First-principles data

YGaN2 [Pna21, #33] / r²SCAN, harmonic / DFT (r2SCAN) vibrational entropy at T = 298 K: 80.8 J/(mol K) / highest Γ-point phonon frequency without LO-TO splitting (r2SCAN): 670 cm-1 / r2SCAN most negative phonon frequency (0 if no imaginary modes): 0 cm-1 / minimum optical phonon frequency at q = 0 (r2SCAN, imaginary given as negative): 99 cm-1 / mean vibrational frequency from the r²SCAN functional: 351 cm-1 / zero-point energy (ZPE) calculated with r2SCAN: 65.3 meV/atom
ZnIn2SnO6 [R3, #146] / r²SCAN, harmonic / DFT (r2SCAN) vibrational entropy at T = 298 K: 204 J/(mol K) / highest Γ-point phonon frequency without LO-TO splitting (r2SCAN): 635 cm-1 / r2SCAN most negative phonon frequency (0 if no imaginary modes): 0 cm-1 / minimum optical phonon frequency at q = 0 (r2SCAN, imaginary given as negative): 113 cm-1 / mean vibrational frequency from the r²SCAN functional: 334 cm-1 / zero-point energy (ZPE) calculated with r2SCAN: 62.1 meV/atom
Hf3AlC2 MAX phase [P63/mmc] / r²SCAN, harmonic / DFT (r2SCAN) vibrational entropy at T = 298 K: 144.6 J/(mol K) / highest Γ-point phonon frequency without LO-TO splitting (r2SCAN): 624 cm-1 / r2SCAN most negative phonon frequency (0 if no imaginary modes): 0 cm-1 / minimum optical phonon frequency at q = 0 (r2SCAN, imaginary given as negative): 43 cm-1 / mean vibrational frequency from the r²SCAN functional: 305 cm-1 / zero-point energy (ZPE) calculated with r2SCAN: 56.6 meV/atom
NiSi2 [Fm-3m] / r²SCAN, harmonic / DFT (r2SCAN) vibrational entropy at T = 298 K: 62.7 J/(mol K) / highest Γ-point phonon frequency without LO-TO splitting (r2SCAN): 338 cm-1 / r2SCAN most negative phonon frequency (0 if no imaginary modes): 0 cm-1 / minimum optical phonon frequency at q = 0 (r2SCAN, imaginary given as negative): 319 cm-1 / mean vibrational frequency from the r²SCAN functional: 283 cm-1 / zero-point energy (ZPE) calculated with r2SCAN: 52.7 meV/atom; vs experimental value: standard entropy = 65.3 J/(mol K) (298 K)
Nb3B4 [Immm, #71] / r²SCAN, harmonic / DFT (r2SCAN) vibrational entropy at T = 298 K: 99.4 J/(mol K) / highest Γ-point phonon frequency without LO-TO splitting (r2SCAN): 746 cm-1 / r2SCAN most negative phonon frequency (0 if no imaginary modes): 0 cm-1 / minimum optical phonon frequency at q = 0 (r2SCAN, imaginary given as negative): 197 cm-1 / mean vibrational frequency from the r²SCAN functional: 432 cm-1 / zero-point energy (ZPE) calculated with r2SCAN: 80.4 meV/atom
Pd8GeTe2 [R3c, #161] / r²SCAN, harmonic / DFT (r2SCAN) vibrational entropy at T = 298 K: 472 J/(mol K) / highest Γ-point phonon frequency without LO-TO splitting (r2SCAN): 217 cm-1 / r2SCAN most negative phonon frequency (0 if no imaginary modes): 0 cm-1 / minimum optical phonon frequency at q = 0 (r2SCAN, imaginary given as negative): 26 cm-1 / mean vibrational frequency from the r²SCAN functional: 116 cm-1 / zero-point energy (ZPE) calculated with r2SCAN: 21.5 meV/atom
Ni7PdSn8 [P-1, #2] / r²SCAN, harmonic / DFT (r2SCAN) vibrational entropy at T = 298 K: 568 J/(mol K) / highest Γ-point phonon frequency without LO-TO splitting (r2SCAN): 265 cm-1 / r2SCAN most negative phonon frequency (0 if no imaginary modes): 0 cm-1 / minimum optical phonon frequency at q = 0 (r2SCAN, imaginary given as negative): 64 cm-1 / mean vibrational frequency from the r²SCAN functional: 151 cm-1 / zero-point energy (ZPE) calculated with r2SCAN: 28.0 meV/atom
Nd4Zn3Ga [R-3m, #166] / r²SCAN, harmonic / DFT (r2SCAN) vibrational entropy at T = 298 K: 379.2 J/(mol K) / highest Γ-point phonon frequency without LO-TO splitting (r2SCAN): 131 cm-1 / r2SCAN most negative phonon frequency (0 if no imaginary modes): 0 cm-1 / minimum optical phonon frequency at q = 0 (r2SCAN, imaginary given as negative): 66 cm-1 / mean vibrational frequency from the r²SCAN functional: 92 cm-1 / zero-point energy (ZPE) calculated with r2SCAN: 17.1 meV/atom
MgAl2SiN4 [Cmc21, #36] / r²SCAN, harmonic / DFT (r2SCAN) vibrational entropy at T = 298 K: 81.6 J/(mol K) / highest Γ-point phonon frequency without LO-TO splitting (r2SCAN): 840 cm-1 / r2SCAN most negative phonon frequency (0 if no imaginary modes): 0 cm-1 / minimum optical phonon frequency at q = 0 (r2SCAN, imaginary given as negative): 222 cm-1 / mean vibrational frequency from the r²SCAN functional: 531 cm-1 / zero-point energy (ZPE) calculated with r2SCAN: 98.8 meV/atom
Zr3Ni4Si4 [Immm, #71] / r²SCAN, harmonic / DFT (r2SCAN) vibrational entropy at T = 298 K: 272 J/(mol K) / highest Γ-point phonon frequency without LO-TO splitting (r2SCAN): 402 cm-1 / r2SCAN most negative phonon frequency (0 if no imaginary modes): 0 cm-1 / minimum optical phonon frequency at q = 0 (r2SCAN, imaginary given as negative): 118 cm-1 / mean vibrational frequency from the r²SCAN functional: 243 cm-1 / zero-point energy (ZPE) calculated with r2SCAN: 45.2 meV/atom